Computed values

r2SCAN gives La6Ir3Te [P21/m] a DOS at the Fermi level (SOC included) of 0.63 per eV per atom.

r2SCAN predicts that tetragonal TiIrPdAl [I-4m2] has a DOS at the Fermi level (SOC included) of 0.27 per eV per atom.

r2SCAN gives tetragonal PaInGe2 [P4/mmm] a DOS at the Fermi level (SOC included) of 0.79 per eV per atom.

r2SCAN gives orthorhombic Pd14CuSb [Amm2] a DOS at the Fermi level (SOC included) of 1.20 per eV per atom.